DFT-r2SCAN predicts that tetragonal ThNF (No. 129) has a total spin moment of 0.00 μB per formula unit.
DFT-HSE06 predicts that tetragonal CsFe2Sb2 (No. 139) (remark: doubtful: the cells may differ in a second way, such as a distortion that only some of them made, so their differences needn't come from the stated change; another spin order may be lower) has a magnetic moment of 5.43 μB per formula unit.
DFT-r2SCAN gives Mg7O6(OH)2 (I4/mmm) a total magnetic moment of 0.00 μB per formula unit.
DFT-HSE06 gives MnFe2Ni (P4mm) (remark: another spin order may be lower) a magnetic moment of 9.92 μB per formula unit.
r2SCAN+U gives monoclinic Mn3Pd2F10 (No. 14) a magnetic moment of 0.00 μB per formula unit.
mBEEF predicts that tetragonal La2FeIr4Sn3 (No. 115) (remark: another spin order may be lower) has a magnetic moment of 2.85 μB per formula unit.
DFT-r2SCAN gives orthorhombic Ho3ZnN (No. 62) (remark: 4f moments left out) a magnetic moment per formula unit of 0.00 μB.
r2SCAN+rVV10 predicts that tetragonal BaMnPF (No. 129) (remark: other calculations of this phase find no net moment) has a net magnetic moment of 4.81 μB per formula unit.
DFT-r2SCAN gives tetragonal PtZnGa (No. 129) a total spin moment of 0.00 μB per formula unit.
DFT-r2SCAN predicts that tetragonal MgRu2O6 (No. 136) has a magnetic moment of 0.00 μB/formula unit.
WC predicts that cubic MnPtSb (No. 215) (remark: another spin order may be lower) has a total magnetization of 3.89 μB per formula unit.
DFT-r2SCAN gives tetragonal Zr2AuIn2 (No. 141) a total spin moment of 0.00 μB per formula unit.
r2SCAN+rVV10 predicts that orthorhombic CsCu2VS4 (No. 40) has a total spin moment of 0.00 μB per formula unit.
DFT-PBE gives tetragonal YFe4Sn4Ge2 (No. 121) a magnetic moment per formula unit of 0.00 μB.
DFT-r2SCAN gives tetragonal ZrTi2CuCd2 (No. 139) (remark: another spin order may be lower) a magnetic moment of 3.01 μB per formula unit.
DFT-r2SCAN gives monoclinic Ca2PtP4 (No. 14) a magnetic moment of 0.00 μB per formula unit.